[GGA-PBE] BiSbO2Te2 (Cmmm): unit cell volume (Z = 2) = 294.7 Å³
[HSE06] Ru (Pm-3n): unit cell volume (8 atoms) = 109.1 Å³
[r²SCAN] Mg2Cd2ZnHgTe6 (C2): volume of the conventional unit cell (Z = 2) = 806.2 Å³
[GGA-PBEsol] rock salt mercury(II) oxide (Fm-3m): cell volume V (Z = 4) = 112.9 Å³, volume per atom = 14.12 Å³
[HSE06+D3] MgGeO3 (magnesium metagermanate) (P21/m): cell volume = 121.2 Å³, number of formula units Z = 2, volume per atom = 12.12 Å³
[GGA-PBE] Au3Cu2BiIn2Sn (P3m1): cell volume V = 206.7 Å³, number of atoms in the cell = 9
[r²SCAN] Ta2CuCS2 (P3m1): unit cell volume (6 atoms) = 87.49 Å³, volume per atom = 14.58 Å³
[HSE06] HfCu2Zn (P4/mmm): cell volume V = 62.07 Å³, number of formula units Z = 1
[r²SCAN] SrPtSe2 (P21/c): volume of the unit cell (64 atoms) = 1665 Å³, volume per atom = 26.02 Å³
[MACE-MPA-0 (machine-learned potential)] Ge3SnO6 (R-3): volume of the conventional unit cell (hexagonal axes) = 380.2 Å³, number of formula units Z = 3
[PET-OMat-S (machine-learned potential)] ZrGa2-type TiAl2: cell volume (Z = 4) = 191.2 Å³
[r²SCAN] HgCdSiTe4 (I-4): unit-cell volume (Z = 2) = 463.5 Å³, volume per atom = 33.11 Å³